First-principles data

When BaI2 (space group Fm-3m) (temperature: 300) is calculated with r2SCAN+rVV10, the Γ_4ph/Γ_total of heat-carrying phonons at 300 K (r2SCAN, BTE) is 12 % and the thermal-conductivity-weighted median phonon mean free path at 300 K from r2SCAN BTE calculations is 9.7 nm.
When hexagonal RbSrBiO3 (space group P63) (temperature: 300) is calculated with DFT (r2SCAN), the Γ_4ph/Γ_total of heat-carrying phonons at 300 K (r2SCAN, BTE) is 27 % and the thermal-conductivity-weighted median phonon mean free path at 300 K from r2SCAN BTE calculations is 3.3 nm.
When orthorhombic Rb2SnP2 (space group Ibam) (temperature: 300) is calculated with DFT (r2SCAN), the Γ_4ph/Γ_total of heat-carrying phonons at 300 K (r2SCAN, BTE) is 16 % and the thermal-conductivity-weighted median phonon mean free path at 300 K from r2SCAN BTE calculations is 6.9 nm.
We ran DFT (r2SCAN) on rhombohedral LaWN3 (space group R3c) (temperature: 300, grain: 50) and found that its Γ_4ph/Γ_total of heat-carrying phonons at 300 K (r2SCAN, BTE) is 6 %, its thermal-conductivity-weighted median phonon mean free path at 300 K from r2SCAN BTE calculations is 15.6 nm and its κL/κL,bulk for a grain size of 50 nm (r2SCAN, 300 K) is 68 %.
We ran DFT (r2SCAN) on orthorhombic SrPbGeSe4 (space group Ama2) (temperature: 300) and found that its Γ_4ph/Γ_total of heat-carrying phonons at 300 K (r2SCAN, BTE) is 21 % and its thermal-conductivity-weighted median phonon mean free path at 300 K from r2SCAN BTE calculations is 2.1 nm.
When trigonal KNaTa2S4 (space group P-3m1) (temperature: 300) is calculated with DFT (r2SCAN), the Γ_4ph/Γ_total of heat-carrying phonons at 300 K (r2SCAN, BTE) is 9 % and the thermal-conductivity-weighted median phonon mean free path at 300 K from r2SCAN BTE calculations is 66.0 nm.
When orthorhombic SrBr2 (space group Pnma) (temperature: 300) is calculated with r2SCAN+rVV10, the Γ_4ph/Γ_total of heat-carrying phonons at 300 K (r2SCAN, BTE) is 16 % and the thermal-conductivity-weighted median phonon mean free path at 300 K from r2SCAN BTE calculations is 3.5 nm.
When Sc2AlO3(BO3) (space group C2/m) (temperature: 300) is calculated with DFT (r2SCAN), the Γ_4ph/Γ_total of heat-carrying phonons at 300 K (r2SCAN, BTE) is 7 % and the thermal-conductivity-weighted median phonon mean free path at 300 K from r2SCAN BTE calculations is 23.8 nm.
When monoclinic Ba2P7Cl (space group P21/m) (temperature: 300) is calculated with r2SCAN+rVV10, the Γ_4ph/Γ_total of heat-carrying phonons at 300 K (r2SCAN, BTE) is 27 % and the thermal-conductivity-weighted median phonon mean free path at 300 K from r2SCAN BTE calculations is 8.5 nm.